Computed values

InSrBaSbO6 [F-43m]; DFT (r2SCAN) (remark: signs depend on the cell's orientation); second harmonic generation (SHG) coefficient d14 -0.19 pm/V
Sm3NaSiS7 [P6_3]; DFT (r2SCAN) (remark: signs depend on the cell's orientation); second harmonic generation (SHG) coefficient d33 3.13 pm/V; second harmonic generation (SHG) coefficient d31 0.68 pm/V
ordered ZnSe0.5S0.5 [P-4m2]; DFT (r2SCAN) (remark: signs depend on the cell's orientation); second harmonic generation (SHG) coefficient d31 15.0 pm/V
ordered Mg0.5Cd0.5Te [Pm]; DFT (r2SCAN) (remark: signs depend on the cell's orientation); second harmonic generation (SHG) coefficient d33 29.4 pm/V; second harmonic generation (SHG) coefficient d12 18.6 pm/V; second harmonic generation (SHG) coefficient d32 -17.2 pm/V; second harmonic generation (SHG) coefficient d11 -7.31 pm/V; second harmonic generation (SHG) coefficient d31 -6.59 pm/V; second harmonic generation (SHG) coefficient d13 -0.27 pm/V